At the the study of a defect in HSE06 (on r2SCAN's structures) level, F on O's site in NaErGeO4 [Pnma] (remark: 4f levels left out) shows a HSE06 acceptor ionisation energy of the defect, measured from the top of the valence band of 3.75 eV, a deepest defect energy level above the VBM or below the CBM, whichever is closer (DFT-HSE06) of 1.77 eV and a HSE06 donor transition level of the dopant below the conduction-band minimum of 1.77 eV.